When a β-Ga1.25Al0.75O3/β-AlGaO3 heterostructure, strained to β-Al0.5Ga1.5O3 (001) is calculated with a dielectric-dependent hybrid with spin–orbit coupling, the electron barrier from the first layer into the second is 0.272 eV, the calculated first layer's gap is 5.868 eV and the calculated second layer's gap is 6.190 eV.
When LiIn2CrBr6 in P2_1/c is calculated with r2SCAN+U+rVV10, the nearest neighbours (Cr–Br) is 2.52 Å, the nearest neighbours (Li–Br) is 2.68 Å and the nearest neighbours (In–Br) is 3.29 Å.